Simulation summary

Within DFT (r2SCAN), lutetium orthoaluminate (space group Pnma) is found to have a total magnetic moment of 0.00 μB/formula unit.

HfVF6 (space group I4/mmm) was studied in DFT (r2SCAN), where its total magnetic moment equals 0.00 μB/formula unit.

Within rSCAN, BaMo2O4 (space group Imma) is found to have a total magnetic moment of 0.00 μB/formula unit.

lutetium tritelluride (space group Cmcm) was studied in r²SCAN+rVV10, where its total magnetic moment equals 0.00 μB/formula unit.

Cu2FeAlTe4 (space group P-4m2) was studied in hybrid DFT (HSE06), where its total magnetic moment equals 0.00 μB/formula unit.

Within r²SCAN+rVV10, Cs2HfCl4F2 (space group C2/m) is found to have a total magnetic moment of 0.00 μB/formula unit.

caesium bifluoride (space group Pmn2_1) was studied in DFT (r2SCAN), where its total magnetic moment equals 0.00 μB/formula unit.

RbReF6 (space group R-3m) was studied in DFT (r2SCAN), where its total magnetic moment equals 2.0 μB/formula unit.